Simulation summary

Calculations on tetragonal Tm3Al2 (100) (P4_2/mnm, tetragonal) (terminated by a half-occupied layer of Tm over 2 Al) with r2SCAN yield an electron work function of 3.41 eV. With r2SCAN, we obtain for tetragonal PtGaCrO6 (001) (P4_2nm, tetragonal) (terminated by GaO2 over PtO2) an electron work function of 6.61 eV. With r2SCAN, we obtain for the (100) surface of Sr2C3 (Fdd2) (ending in SrC over C) an electron work function of 2.22 eV. Calculations on rhombohedral CaCu3 (11-20) (R-3m, rhombohedral) (8.2 Å film) with optB88-vdW yield an electron work function of 3.59 eV. With r2SCAN, we obtain for tetragonal SrTiPt2Al (001) (I-4m2, tetragonal) (terminated by Pt over TiAl) an electron work function of 4.37 eV. Calculations on cubic GdHg (110) (Pm-3m, cubic) (15.7 Å film) with HSE06 yield an electron work function of 3.44 eV. Calculations on a (110) slab of TiV2 (about 9 Å thick, with Hf for the outermost Ti) with PBEsol yield an electron work function of 4.48 eV. Calculations on tetragonal Y3Au2Al (001) (P4/mmm, tetragonal) (terminated by Y over Al) with r2SCAN yield an electron work function of 3.40 eV.